Simulation summary

Calculations on the C10H8CoN2S2 (110) surface [C2/c] (H-terminated, with H, C, C, H, CoN, N, CH, C, S and C2S beneath, from the bulk band edges) with r²SCAN+rVV10 yield a surface ionization potential (IP) of 4.8 eV.